We ran MS-PBEl on NbCoP (No. 157) and found that its density of states N(E) averaged over approximately E$_{F}$ ± 0.4 eV is 0.696 states/eV per atom. When MoWFe$_{6}$ (No. 12) (superlattice with a 2 + 2 repeat) is calculated with PBEsol, the density of states N(E) averaged over approximately E$_{F}$ ± 0.4 eV is 0.979 states/eV per atom, the spin polarisation of the electronic states near the Fermi level is -10.39 % and the maximum local spin moment is 2.346 μ_B.